DFT results

| crystal | theory | remark | result |
|---|---|---|---|
| amorphous In0.56Sn0.37Ge0.07O1.72 | r2SCAN+rVV10 | a learned potential made the glass; this method failed its lab check; its conductivities tend to be low | k_AF (T = 100 K) 0.435 W m-1 K-1; k_AF (T = 150 K) 0.575 W m-1 K-1; k_AF (T = 200 K) 0.672 W m-1 K-1; k_AF (T = 250 K) 0.739 W m-1 K-1; k_AF (T = 400 K) 0.843 W m-1 K-1; k_AF (T = 500 K) 0.874 W m-1 K-1 |
| amorphous Te0.82Ag0.18 | r2SCAN+rVV10 | a learned potential made the glass; this method failed its lab check; its conductivities tend to be low | k_AF (T = 600 K) 0.176 W m-1 K-1 |
| amorphous Ta0.91Hf0.09Ox | r2SCAN+rVV10 | a learned potential made the glass; this method failed its lab check; its conductivities tend to be low | k_AF (T = 100 K) 0.358 W m-1 K-1; k_AF (T = 150 K) 0.480 W m-1 K-1; k_AF (T = 200 K) 0.568 W m-1 K-1; k_AF (T = 250 K) 0.633 W m-1 K-1; k_AF (T = 400 K) 0.746 W m-1 K-1; k_AF (T = 500 K) 0.784 W m-1 K-1 |
| amorphous Al0.66Ta0.21Hf0.13O1.77 | r2SCAN+rVV10 | a learned potential made the glass; this method failed its lab check; its conductivities tend to be low | k_AF (T = 600 K) 1.21 W m-1 K-1 |